When Mn3Si in Fm-3m, no. 225 is calculated with SCAN, the unit cell volume is 177.8 Å³ and the number of formula units Z is 4.

We ran PBE on MgS in F-43m and found that its unit cell volume (8 atoms) is 184.8 Å³.

When Al7Te10 in R32, no. 155 is calculated with PBE, the unit cell volume (hexagonal axes) is 3464 Å³ and the number of atoms in the cell is 102.

When AlTi4N3 MAX phase is calculated with BEEF-vdW, the unit cell volume is 182.2 Å³, the number of atoms in the cell is 16 and the volume per atom is 11.39 Å³.

We ran LDA on K2CdO2 in I4/mmm, no. 139 and found that its unit cell volume is 194.3 Å³ and its number of atoms in the cell is 10.

We ran r2SCAN on jalpaite Ag3CuS2 and found that its unit cell volume (Z = 8) is 879.8 Å³.

We ran r2SCAN on BaAl2HfO6 in R32 and found that its unit cell volume (hexagonal axes, 30 atoms) is 323.2 Å³.

When Be4ReGa in F-43m, no. 216 is calculated with AM05, the unit cell volume is 234.4 Å³, the number of formula units Z is 4 and the volume per atom is 9.767 Å³.

We ran r2SCAN on rosiaite-type PbSb2O6 and found that its unit cell volume (9 atoms) is 132.5 Å³.

We ran r2SCAN on B1 InN and found that its unit cell volume (8 atoms) is 101.3 Å³.

We ran PBEsol on WMoSi2 in P4mm and found that its unit cell volume is 55.34 Å³ and its number of formula units Z is 1.

We ran SevenNet-0 (machine-learned potential) on B20 CrGe in P213, no. 198 and found that its unit cell volume (8 atoms) is 108.9 Å³ and its volume per atom is 13.61 Å³.

When RbPtO6I in P312, no. 149 is calculated with MACE-MPA-0 (machine-learned potential), the unit cell volume is 155.3 Å³ and the number of atoms in the cell is 9.

When CsBrF6 in R-3m, no. 166 is calculated with PBEsol+D3(BJ), the unit cell volume (hexagonal axes) is 429.0 Å³ and the number of atoms in the cell is 24.

When Ba3SnS5 in I4/mcm, no. 140 is calculated with r2SCAN, the unit cell volume (Z = 4) is 1040 Å³.

When IrBiS in P213, no. 198 is calculated with r2SCAN, the unit cell volume is 236.6 Å³ and the number of formula units Z is 4.